According to MS-PBEl, lithium azide (LiN₃) [R3̄m] has a cell volume (hexagonal axes) of 138.8 Å³ and a number of formula units Z of 3.
According to PET-OMAD-S+D3(BJ) (machine-learned potential), ordered InP₀.₈As₀.₂ [I4̄] has a cell volume V of 503.9 Å³ and a number of atoms in the cell of 20.
At the r2SCAN+rVV10 level, KBiO2 [C2/c] shows a unit cell volume of 294.7 Å³, a number of atoms in the cell of 16 and a volume per atom of 18.42 Å³.
At the r2SCAN level, Rh5Ir3 [P4/mmm] shows a conventional cell volume of 111.2 Å³ and a number of atoms in the cell of 8.
At the r2SCAN level, LiNa₂S₄Ta [P4̄2m] shows a volume of the conventional unit cell (8 atoms) of 288.7 Å³.
At the HSE06 level, TlAlS2 [C2/m] shows a unit cell volume (16 atoms) of 446.1 Å³.
According to r2SCAN, Sr3HfSn2S9 [Cmmm] has a volume of the unit cell (Z = 2) of 743.6 Å³ and a volume per atom of 24.79 Å³.
According to rev-vdW-DF2, AsGaS₄ [I4̄] has a volume of the unit cell of 280.8 Å³ and a number of atoms in the cell of 12.
At the PET-MAD-S 1.6 (machine-learned potential) level, indium(III) arsenide (InAs) shows a unit cell volume (Z = 4) of 227.3 Å³.
At the r2SCAN level, Fe14CoGaGe4 [I-4] shows a unit cell volume of 482.4 Å³, a number of atoms in the cell of 40 and a volume per atom of 12.06 Å³.
At the r2SCAN level, BaO₃V [Pm3̄m] shows a unit cell volume of 60.95 Å³, a number of formula units Z of 1 and a volume per atom of 12.19 Å³.
According to r2SCAN, NaLiRuCl6 [P-31c] has a cell volume V (18 atoms) of 413.6 Å³.
At the r2SCAN level, Al₄Cu₃O₁₂Zr [Im3̄] shows a cell volume V of 354.0 Å³ and a number of formula units Z of 2.
At the r2SCAN level, CuSn₂ [Pnma] shows a cell volume V of 256.8 Å³, a number of atoms in the cell of 12 and a volume per atom of 21.40 Å³.
According to PET-OMat-S (machine-learned potential), Ga4AlP2As3 [R3m] has a conventional cell volume (hexagonal axes) of 677.0 Å³, a number of formula units Z of 3 and a volume per atom of 22.57 Å³.
According to r2SCAN+rVV10, Hf₂S₇SeSnZr [P1] has a unit cell volume (12 atoms) of 282.5 Å³.
At the r2SCAN level, B₂Rh₃Y [P6/mmm] shows a cell volume of 78.48 Å³ and a number of atoms in the cell of 6.
According to HSE06, O₂PbZn [Pnma] has a volume of the conventional unit cell of 271.7 Å³, a number of formula units Z of 4 and a volume per atom of 16.98 Å³.
According to r2SCAN, ScZnGaO4 [R3m] has a cell volume V (hexagonal axes) of 244.9 Å³ and a number of atoms in the cell of 21.
According to BEEF-vdW, LiInMn2Sn2 [Imma] has a cell volume (Z = 4) of 511.7 Å³.
According to r2SCAN+rVV10, ordered Sn₀.₅Si₀.₂₅Ge₀.₂₅O₂ [Cmmm] has a cell volume of 244.5 Å³ and a number of atoms in the cell of 24.
At the r2SCAN level, LaNiGa2Al4 [P4/mmm] shows a unit cell volume (Z = 1) of 143.7 Å³.
According to r2SCAN+rVV10, BaRhB [P4/nmm] has a cell volume V (Z = 2) of 146.9 Å³.
At the PBE+U level, CsF₇NiZr [Cmcm] shows a volume of the unit cell of 629.2 Å³, a number of atoms in the cell of 40 and a volume per atom of 15.73 Å³.
According to r2SCAN+rVV10, GaI₆K₂Y [R3] has a unit cell volume (hexagonal axes, 30 atoms) of 1291 Å³.
According to PBEsol, Ca₄OP₂ [I4/mmm] has a conventional cell volume of 294.8 Å³ and a number of atoms in the cell of 14.
According to r2SCAN, Al₂CrMnRh₄ [P4/mmm] has a unit cell volume (8 atoms) of 108.0 Å³ and a volume per atom of 13.50 Å³.
According to r2SCAN, monoclinic Cu₂S₃Si has a volume of the conventional unit cell (24 atoms) of 418.1 Å³.
According to PET-OMAD-S (machine-learned potential), copper (Cu) has a conventional cell volume of 45.28 Å³ and a number of atoms in the cell of 4.
According to PET-OMAD-S (machine-learned potential), ordered Zr₀.₅Hf₀.₅C [P6̄m2] has a volume of the unit cell of 59.64 Å³ and a number of atoms in the cell of 4.
According to PBEsol, WV2Cr [P4mm] has a unit cell volume (4 atoms) of 52.52 Å³.
At the vdW-DF2 level, orthorhombic barium bromide [Pnma] shows a unit cell volume of 443.9 Å³ and a number of formula units Z of 4.